According to GFN1-xTB (tight binding), In2Ga2AlP5 [Imm2] has a lowest optical phonon frequency at Γ (imaginary shown as negative) of 54.53 1/cm. According to DFT (r2SCAN), BaCuGe3 [I4mm] has a lowest optical phonon frequency at Γ (imaginary shown as negative) of 100.4 1/cm. At the SevenNet-l3i5+D3(BJ) (machine-learned potential) level, tetragonal GeO2 (+4.5% [001]/[110] shear strain) shows a lowest optical phonon frequency at Γ (imaginary shown as negative) of 145.3 1/cm. According to DFT (r2SCAN), Al2S3Y [P-3m1] has a lowest optical phonon frequency at Γ (imaginary shown as negative) of 114.4 1/cm. According to r2SCAN+rVV10, GeSe [R-3m] has a lowest optical phonon frequency at Γ (imaginary shown as negative) of 69.22 1/cm. At the DFT (r2SCAN) level, In5NP4 [R3m] (uniaxial strain ∥ [0001]: -1.5%) shows a lowest optical phonon frequency at Γ (imaginary shown as negative) of 37.68 1/cm. According to DFT-PBEsol, Ge6S2SeTe3 [Cm] has a lowest optical phonon frequency at Γ (imaginary shown as negative) of 46.77 1/cm. At the optB88-vdW level, AsGeNb [I4mm] shows a lowest optical phonon frequency at Γ (imaginary shown as negative) of 139.8 1/cm. At the MACE-MPA-0 (machine-learned potential) level, AlB2GaO7Sr [R3] (+3% (0001) biaxial strain, out-of-plane dimension fixed) shows a lowest optical phonon frequency at Γ (imaginary shown as negative) of 59.95 1/cm. According to HSE12s, Mg3SnTe4 [P4/mmm] has a lowest optical phonon frequency at Γ (imaginary shown as negative) of 40.14 1/cm. At the DFT (r2SCAN) level, MgS2Se2Zn3 [Pm] shows a lowest optical phonon frequency at Γ (imaginary shown as negative) of 58.17 1/cm. At the SevenNet-l3i5 (machine-learned potential) level, Fe2Si2Zr [I4/mmm] shows a lowest optical phonon frequency at Γ (imaginary shown as negative) of 133.0 1/cm. According to DFT (r2SCAN), Ag2CdGeS4 [I-42m] (uniaxial strain ∥ [100]: +2%) has a lowest optical phonon frequency at Γ (imaginary shown as negative) of 34.15 1/cm. At the DFT-PBEsol level, C2Ga2Mo3V [P3m1] shows a lowest optical phonon frequency at Γ (imaginary shown as negative) of 85.82 1/cm, a phonon-limited in-plane resistivity ρ_ab at 300 K of 22.94 micro-ohm cm, a c-axis ρ_e-ph at 300 K of 113.5 micro-ohm cm, a λ of 0.624 and an electronic mean free path ℓ at 300 K of 3.579 nm. According to PET-OMat-S (machine-learned potential), ordered Hf0.5Zr0.5Mn2 [F-43m] (+1% strain along [110], no Poisson relaxation) has a lowest optical phonon frequency at Γ (imaginary shown as negative) of 130.8 1/cm. At the DFT (r2SCAN) level, LiLuNiSn [F-43m] (under biaxial strain of +1% in the (001) plane) shows a lowest optical phonon frequency at Γ (imaginary shown as negative) of 141.7 1/cm. According to DFT-PBEsol, Al3Pt2TiW2 [P4mm] has a lowest optical phonon frequency at Γ (imaginary shown as negative) of 54.94 1/cm. According to DFT (r2SCAN), Cs2Ag2TiS4 [C222] has a lowest optical phonon frequency at Γ (imaginary shown as negative) of 23.73 1/cm, an average electronic part of the relative permittivity of 4.511 and a n_∞ (orientational average) of 2.124. At the DFT (r2SCAN) level, C2Ge2Si5Sn [R3m] shows a lowest optical phonon frequency at Γ (imaginary shown as negative) of 42.65 1/cm. According to PET-OMat-S (machine-learned potential), Fe3NbRu3Ta2Ti3 [Cmm2] has a lowest optical phonon frequency at Γ (imaginary shown as negative) of 107.5 1/cm. According to DFT-PBEsol, B2GaP2Sb [P3m1] (at a pressure of 20 GPa) has a lowest optical phonon frequency at Γ (imaginary shown as negative) of 69.66 1/cm. At the DFT (r2SCAN) level, O9YZr4 [P1] shows a lowest optical phonon frequency at Γ (imaginary shown as negative) of 90.65 1/cm. At the PET-OMat-S (machine-learned potential) level, Ni2Si2Y [I4/mmm] shows a lowest optical phonon frequency at Γ (imaginary shown as negative) of 141.3 1/cm. According to DFT-PBEsol, AlAs4BIn2 [Amm2] (at a pressure of 2 GPa) has a lowest optical phonon frequency at Γ (imaginary shown as negative) of 38.30 1/cm.